Simulation summary

At the Boltzmann equation in r²SCAN+U level, PbSb2O6-type MnSb₂O₆ shows a share of the lattice thermal conductivity that is tunnelling between modes at 300 K by the Boltzmann equation in r2SCAN+U of 1.99 % and a mean width of the phonons, as a share of their frequency, at 300 K by the Boltzmann equation in r2SCAN+U of 1.18 %. According to DFT (PBEsol), B₄P₂AsSb (Pmm2) has a longitudinal speed of sound in a polycrystal of 8.181 km/s, a transverse speed of sound in a polycrystal of 5.213 km/s and an elastic Debye temperature of 716.7 K. According to hybrid DFT (HSE06), Ti₃Si (Pm3̄n) has a lowest optical phonon at the zone centre (negative if imaginary) of 127.1 cm⁻¹. At the r²SCAN+U level, Pt₂PdCoO₆ (Cmmm) (600 K) shows a median free path (heat carriers) of 31 nm, a median speed (heat carriers) of 3.0 km/s and a median lifetime (heat carriers) of 9.5 ps. According to DFT (r2SCAN), Rh₃Y₂Si₅ (C2/c) has a volume of 16.3 Å³/atom. According to r²SCAN+rVV10, CsCeSnSe4 (P21/m) has an energy above hull of 7 meV/atom, a cohesive energy of 4.14 eV/atom, a density of 5.05 g/cm³ and a formation energy with spin-orbit coupling of -1.361 eV/atom. According to r²SCAN+rVV10, AgTbBaS₃ (C2/m) has an elastic constant (C46) of -2.8 GPa. According to DFT (r2SCAN), Ga₄Cu₆Sr (P6̄m2) has an absorption of a small sphere in water (400 to 700 nm) of 22 μm²/μm³ and an absorption of a small sphere in water (700 to 1350 nm) of 2.9 μm²/μm³. At the DFT (r2SCAN) level, Re₂ThSiC (Cmcm) shows a formation energy of -0.53 eV/atom. According to DFT (r2SCAN), Ga₉Ni₂Y₃ (Immm) has a mean Bader basin volume (Y) of 15.7 Å³, a mean Bader basin volume (Ni) of 15.4 Å³ and a mean Bader basin volume (Ga) of 18.4 Å³. According to DFT (PBEsol), IrRu (P3̄m1) has a formation energy of -0.02 eV/atom. According to HSEsol, ZnBeTe2 (P-4m2) has a volume of 24.8 Å³/atom. At the DFT (r2SCAN) level, TiCuSiP (P4/nmm) (remark: metallic, and in good metals electrons carry most of the heat) shows a bulk over shear modulus of 1.57, a longitudinal sound speed of 7.16 km/s, a transverse sound speed of 4.20 km/s, a mean sound speed of 4.66 km/s, a Debye temperature of 581 K and a minimum lattice thermal conductivity of 1.5 W/(m K). According to DFT (PBEsol), neutral Ti on the Ta site (Ti_Ta) (next to 5 Si, 4 Ta and 6 Ti) in Ta₅Ti₅Si₆ (Amm2) (32 atoms per supercell, pure elements as reference) has a formation energy of -0.30 eV. At the r²SCAN+SOC level, MnSrGe (P4/nmm) shows a magnetic anisotropy constant of 0.37 MJ/m³ and a magnetic anisotropy energy of 0.16 meV per magnetic atom. At the DFT (r2SCAN) level, Rh₅Ga₃O₁₂ (R3) shows a density of 7.41 g/cm³, an energy above competing phases of 33 meV/atom and a cohesive energy of 4.81 eV/atom. According to DFT (PBEsol), CdLaMg₄ (P4/mmm) has a volume of 24.1 Å³/atom. At the DFT (r2SCAN) level, Ag₂IrMg₈ (C2/m) shows a reflectance (450 nm) of 67 %, a reflectance (550 nm) of 67 %, a reflectance (633 nm) of 62 % and a reflectance (650 nm) of 64 %. According to DFT (r2SCAN), Mn₁₂Y₁₁C₁₈ (I4̄3m) has a mean Bader charge (Y) of 1.82 e, a mean Bader charge (Mn) of 0.53 e and a mean Bader charge (C) of -1.46 e. According to hybrid DFT (HSE06), S on As's site next to Si on Ga's site in CuAu-I ordered InGaAs2 (P-4m2) (an ordered alloy) has a binding energy (positive if they attract) (S_As(+1) + Si_Ga(+1) → S_As–Si_Ga(+2)) of -0.52 eV. According to hybrid DFT (HSE06), TiCsF₄ (P4/nmm) has an electronic permittivity of 2.29, a refractive index of 1.51, a birefringence of 0.024, a reflectance below the gap of 0.042 and an electronic polarisability of 7.43 Å³ per formula unit. According to DFT (r2SCAN), PdY₆Si₂ (P6̄2m) has a nearest neighbours (Y–Pd) of 2.94 Å and a nearest neighbours (Y–Si) of 2.99 Å. At the DFT (r2SCAN) level, PdSc₃Si₃ (C2/m) shows a shear modulus of 71.7 GPa, a Young's modulus of 179 GPa, a Poisson ratio of 0.25, a density of 4.41 g/cm³, a hydrostatic bulk modulus of 117 GPa and a universal anisotropy index of 0.11. At the optB88-vdW level, Ir₄Cr (I4/m) shows a density of states within about 0.2 eV of the Fermi level of 0.933 states/eV per atom.